Simulation summary

| Compound | Space group | Method | Interband ε2 (0.5 eV) | Interband ε2 (0.75 eV) | Interband ε2 (1 eV) | Interband ε2 (1.25 eV) | Interband ε2 (1.5 eV) | Interband ε2 (2 eV) |
|---|---|---|---|---|---|---|---|---|
| Ta₃MoGa₂C₂ | P3m1 | r2SCAN | 42 | 32 | 34 | 36 | 23 | 15 |